Computed values

tetragonal Cu6Ca2P5 in I4/mmm by r²SCAN => T_c using a Morel–Anderson pseudopotential μ* of 0.10 1.2 K, T_c using a Morel–Anderson pseudopotential μ* of 0.16 0.35 K
orthorhombic CaReO4Cl·2H2O in Cmcm by r²SCAN shifted to the HSE06 gap => lowest photon energy with direct absorption coefficient α_dir ≥ 1 μm⁻¹ 4.93 eV, calculated absorption edge offset above E_g 0.34 eV, lowest photon energy with direct absorption coefficient α_dir ≥ 10 μm⁻¹ 5.71 eV, direct optical absorption coefficient α at λ = 589 nm 0.00 per μm, ideal solar conversion efficiency of a 0.5 micron thick PV cell without phonon-assisted absorption 0.0 %
monoclinic Li3AtBr2 in Cc by HSE => calculated E_g^dir 4.67 eV, calculated E_g (with SOC) 4.00 eV, calculated direct band gap with SOC 4.00 eV
hexagonal Sm4BaSi3O12Se in P63 by HSE (remark: 4f levels left out) => calculated E_g^dir 3.60 eV, calculated E_g (with SOC) 3.57 eV
orthorhombic Al2AuTh in Cmcm by r²SCAN => average volume per atom 21.4 Å³ per atom
HfSiC2 in Pmc21 by GGA-PBEsol (remark: doubtful: the gap is so narrow that the bands may be inverted) => hole effective mass (harmonic mean over directions) 0.443 m₀
tetragonal Ti2BaAs2O in P4/mmm by r²SCAN => As 4p electron count per atom (filled states) 4.2, normalized first moment of the occupied As 4p projected density of states about E_F -2.76 eV, O 2p electron count per atom (filled states) 4.9, normalized first moment of the occupied O 2p projected density of states about E_F -6.41 eV
Na3ScF6 in Fm-3m by HSE => formation energy from the elements -3.31 eV atom⁻¹